| Crystal | Space group | Theory | Electronic band gap at the r2SCAN level without SOC [eV] |
|---|---|---|---|
| C8H10BrN3O2 | Cc | r2SCAN meta-GGA | 2.35 |
| CsRb2Tl3F6 | C2/m | r2SCAN meta-GGA | 3.83 |